Simulation summary

Calculations on CsBaMoF₆ in Imma, orthorhombic with r²SCAN+U yield an E_above_hull of 28 meV atom⁻¹ and a crystal density of 4.38 g/cc.
With r²SCAN+rVV10, we obtain for ZnSe(110)/LiO(101̄0) a separation work of 0.170 J m⁻², a shortest interatomic distance across the interface of 2.66 Å and an interfacial dipole of 0.275 eV.
With r²SCAN+rVV10, we obtain for the (100) HgIn₄Te₃ surface in Pmn2₁, orthorhombic (HgIn₂Te termination above In) a work function of 4.37 eV.
Experimentally, CuInSe2 (chalcopyrite, I-42d) has a thermal conductivity of 3.7 W/(m K) (300 K) and a thermal conductivity of 0.086 W/(cm K). With r2SCAN, we obtain for CuInSe2 in P-4m2 a lowest zone-center optical phonon frequency (negative if imaginary) of 53.29 cm^-1, a directionally averaged lattice thermal conductivity κL at 300 K of 7.964 W/(m·K), a κL (⊥ c, 300 K) of 8.237 W/(m·K), a phonon thermal conductivity along the c-axis at 300 K of 7.418 W/(m·K) and a lattice thermal conductivity (κxx + κyy + κzz)/3 at 300 K with one isotope per element of 8.023 W/(m·K).
Calculations on n-type carriers in ordered Ba₀.₂₅Sr₀.₇₅O in Cmmm, orthorhombic with HSE06 with spin–orbit coupling yield a thermopower S with 1e+18 carriers/cm³ at 300 K of -474 μV K⁻¹, a thermopower S with 1e+19 carriers/cm³ at 300 K of -283 μV K⁻¹, a thermopower S with 1e+20 carriers/cm³ at 300 K of -129 μV K⁻¹ and a thermopower S with 1e+21 carriers/cm³ at 300 K of -36 μV K⁻¹.
Calculations on CaRuRhB₂ in I4̄m2, tetragonal with r2SCAN yield a lightness (L*) of 69, an a* coordinate in CIELAB color space of -5, a b* coordinate in CIELAB colour space of 11 and a C* (CIELAB color) of 12.
With r2SCAN, we obtain for La3RuIn in P63/mmc an interband ε2 at 0.5 eV of 68, an interband ε2 at 0.75 eV of 54, an interband ε2 at 1 eV of 41, an interband ε2 at 1.25 eV of 39, an interband ε2 at 1.5 eV of 30 and an interband ε2 at 2 eV of 16.
Calculations on La₆ScAg₅ in Cmmm, orthorhombic with r2SCAN yield a ρλ figure of merit along the worst transport axis of 28.7 ×10⁻¹⁶ Ω m².
With r²SCAN+rVV10 with HSE06 band edges, we obtain for Pm-3m VIr3(100) on Fm-3m SrO(100) (remark: this method failed a lab check: a barrier's change between two metals on one substrate) a φBn of 0.60 eV and a φBp of 4.17 eV.
Calculations on CaZn(CO3)2 in R-3 with r2SCAN yield an ω_max of 1568 cm^-1, a highest Γ-point LO phonon wavenumber of 1568 cm^-1, a phonon band centre of 550 cm^-1, a Debye temp. (from avg. phonon frequency) of 1056 K, a max. phononic bandgap width of 306 cm^-1 and a vibrational zero-point energy of 102.3 meV atom⁻¹.
With r2SCAN, we obtain for SrPdPtIn₅ in Imm2, orthorhombic a calculated energy band gap of 0.00 eV.
Calculations on C2/c Ta2O5(111) on C2/c LuNbO4(010) with r²SCAN+rVV10 with HSE06 band edges yield a VBO (Ta₂O₅ relative to LuNbO₄) of 1.08 eV and a CBO (Ta₂O₅ relative to LuNbO₄) of 0.56 eV.
With r2SCAN, we obtain for ordered TiFeRhIn₀.₅Al₀.₅ in P4̄m2, tetragonal an In 5s electron count per atom (filled states) of 1.2, a mean energy of the filled indium 5s states measured from the Fermi level of -6.80 eV, an In 5p electron count per atom (filled states) of 2.7, a mean energy of the filled indium 5p states measured from the Fermi level of -3.20 eV, an Al 3p electron count per atom (filled states) of 2.5 and a mean energy of the filled aluminum 3p states measured from the Fermi level of -3.30 eV.
Calculations on Na₃Ca₃AlP₄ in P6₃mc, hexagonal (600 K) with r2SCAN yield a cubic force at classical thermal amplitudes (% of harmonic) of 28, a four-phonon share of heat-carrying phonon scattering in per cent of 14 and a percentage contribution of tunneling to thermal conductivity of 39.
Calculations on cobalt(II) fluoride in Pbcn, orthorhombic with r²SCAN+U yield a second-order elastic constant C44 of 33.5 GPa, a second-order elastic constant C55 of 46.9 GPa and a second-order elastic constant C66 of 56.1 GPa.
Calculations on a Ru₂Si contact on ZnTe(110) with r2SCAN yield an areal energy density of the interface of 1.42 J m⁻².